Computed values

Task: estimate the GGA-PBEsol result for CoB (Pnma, No. 62).
Answer: volume of the conventional unit cell 60.15 Å³, number of atoms in the cell 8 and volume per atom 7.518 Å³

Q: What does LDA give for W4SeTe7 (P3m1, No. 156)?
A: The volume of the conventional unit cell is 279.3 Å³ and the number of formula units Z is 1.